DFT results

Q: What does HSE06 give for Cs2MoF7 (space group C2/c)?
A: The calculated band-gap energy is 2.34 eV.

Task: estimate the r2SCAN result for CoNi$_{8}$ (space group I4/mmm).
Answer: average volume per atom 10.7 A^3/atom

Task: estimate the r2SCAN result for CaNi4Ir2 (space group I4/mmm).
Answer: Ca 3d PDOS at E$_{F}$ (states/eV/Ca atom) 0.11, Ni 3d PDOS at E$_{F}$ (states/eV/Ni atom) 0.72 and Ir 5d PDOS at E$_{F}$ (states/eV/Ir atom) 0.74

Task: estimate the HSE06 result for F on O's site next to Hf on Ge's site in alpha-quartz GeO2 (space group P3121).
Answer: metastable (+1/0) CTL above the VBM 4.81 eV and metastable (+1/0) CTL below the CBM 0.66 eV

Q: What does r2SCAN give for Sc$_{2}$CoB$_{6}$ (space group Pbam)?
A: The bulk modulus K is 206 GPa.

Task: estimate the r2SCAN result for Y6Ir5Ag (space group Immm).
Answer: ρλ figure of merit along the worst transport axis 23.9 ×10⁻¹⁶ Ω m²

Task: estimate the r2SCAN+rVV10 shifted to the HSE06 gap result for Rb$_{3}$Pb$_{2}$NpS$_{6}$ (space group C2/m).
Answer: calculated absorption threshold measured from the band-gap energy 0.08 eV, absorption threshold for vertical transitions at α = 10 μm⁻¹ 2.34 eV, direct-transition absorption coefficient α(589 nm) 7.0 per μm and ideal PCE at 0.5 μm absorber thickness (direct transitions only) 28.7 %

Q: What does HSE06 + spin-orbit coupling give for rucklidgeite (PbBi$_{2}$Te$_{4}$) (space group R$\bar{3}$m)?
A: The thermopower of the undoped material at room temperature assuming DOS-proportional scattering is -206 uV/K, the thermopower of the undoped material at 600 K assuming DOS-proportional scattering is -110 uV/K and the thermopower of the undoped material at 900 K assuming DOS-proportional scattering is -78 uV/K.

Q: What does r2SCAN give for ZrMnGe$_{2}$ (space group P4/nmm)?
A: The CIELAB lightness L* is 78, the a* is 3, the CIELAB b* (+ yellow, − blue) is 3 and the C*$_{ab}$ is 4.

Task: estimate the r2SCAN result for LiBa$_{2}$B$_{5}$O$_{10}$ (space group P2$_{1}$/m) (temp. 600 K).
Answer: ω at 50% κ$_{ph}$ accumulation 64 cm⁻¹ and ω at 90% κ$_{ph}$ accumulation 702 cm⁻¹

Task: estimate the r2SCAN+U result for Rb$_{3}$CdNp$_{2}$O$_{9}$ (space group P3m1).
Answer: Rb 4p orbital occupancy per atom 5.9, Rb 4p-band center vs. VBM (occupied states) -8.76 eV, Cd 4d orbital occupancy per atom 9.9, Cd 4d-band center vs. VBM (occupied states) -6.49 eV, Np 6d orbital occupancy per atom 1.7 and Np 6d-band center vs. VBM (occupied states) -3.11 eV

Task: estimate the r2SCAN result for the 119Sn Mössbauer spectrum of Au5GaSn (space group P4/mmm).
Answer: Sn IS vs. CaSnO$_{3}$ or SnO$_{2}$ 2.44 mm/s, Sn Mössbauer ΔE$_{Q}$ -0.50 mm/s, V$_{zz}$(Sn) 6.04 ×10²¹ V/m² and η of the EFG at Sn 0.00